At the the study of doping limits (r²SCAN, against HSE06's band edges) level, tetragonal barium metatitanate shows a p-type pinning energy relative to the VBM of 0.86 eV and an n-type doping limit (E_CBM − E_F) of -0.92 eV. At the the study of doping limits (r²SCAN, against HSE06's band edges) level, monoclinic Cu₂S₃Si (Cc) shows a p-type pinning energy relative to the VBM of -0.43 eV and an n-type doping limit (E_CBM − E_F) of 1.25 eV. According to the study of doping limits (r²SCAN, against HSE06's band edges), olivine-type Ca₂GeS₄ has a p-type pinning energy relative to the VBM of 0.39 eV and an n-type doping limit (E_CBM − E_F) of 0.63 eV. According to the study of doping limits (r²SCAN, against HSE06's band edges), half-Heusler GePtTi has a p-type pinning energy relative to the VBM of -0.31 eV and an n-type doping limit (E_CBM − E_F) of 0.02 eV. According to the study of doping limits (r²SCAN, against HSE06's band edges), Al₄Ga₂O₉ (C2/m) has a p-type pinning energy relative to the VBM of 0.57 eV and an n-type doping limit (E_CBM − E_F) of 0.72 eV.